Calculated properties

[N12] orthorhombic antiperovskite Ca3SiO (Pnma) (remark: doubtful): conventional cell volume = 393.3 Å³, number of formula units Z = 4
[PET-OMat-S (machine-learned potential)] TaSi5Ge6 (C222): cell volume V (Z = 2) = 547.5 Å³
[DFT (r2SCAN)] Ti6Zn7 (R-3m): conventional cell volume (hexagonal axes, 39 atoms) = 590.1 Å³
[SevenNet-l3i5 (machine-learned potential)] Nb2O5 (Cmmm): unit cell volume (14 atoms) = 202.1 Å³
[optB88-vdW] SrPtCuZn (R3m): unit-cell volume (hexagonal axes) = 262.7 Å³, number of formula units Z = 3, volume per atom = 21.89 Å³
[r2SCAN+rVV10] K4SnBr6 (R-3c): volume of the conventional unit cell (hexagonal axes, Z = 6) = 2239 Å³, volume per atom = 33.93 Å³
[WC] HfTi2C3 (P-3m1): volume of the unit cell = 64.63 Å³, number of atoms in the cell = 6
[r2SCAN+rVV10] C6H6BrNO (P21/c): unit cell volume = 615.0 Å³, number of atoms in the cell = 60
[DFT (PBEsol)] ordered AlP0.5As0.5 (R3m): unit cell volume (hexagonal axes) = 259.9 Å³, number of atoms in the cell = 12
[PET-MAD-S 1.6 (machine-learned potential)] Ti2TaAl3 (Cmmm): volume of the unit cell (Z = 2) = 194.7 Å³
[r2SCAN+rVV10] MnSe (P63mc): volume of the unit cell (Z = 2) = 98.52 Å³
[PET-MAD-S 1.6 (machine-learned potential)] NaCl-type LuN: cell volume V (8 atoms) = 104.7 Å³